DFT results

Boltzmann equation in the hybrid HSE06, with Na's mass set to 6.9 run on antifluorite Na2O, temperature: 300, grain: 20, mass of: Na, mass: 6.9 finished: average κL at 300 K (HSE06 BTE, one element's mass modified) = 10.89 W/(m K), κL along the highest-κL direction with one element's mass modified (BTE, HSE06, 300 K) = 10.89 W/(m K), smallest principal value of the HSE06 BTE lattice thermal conductivity tensor at 300 K with the mass of one element artificially altered = 10.89 W/(m K), κL,max/κL,min at 300 K (HSE06 phonon BTE, mass of one element altered) = 1.00, HSE06-BTE mean phonon thermal conductivity κph at 300 K with no isotope disorder and the mass of one element substituted = 10.90 W/(m K), HSE06-BTE average phonon linewidth normalized by frequency at 300 K with mass substitution on one element = 3.54 %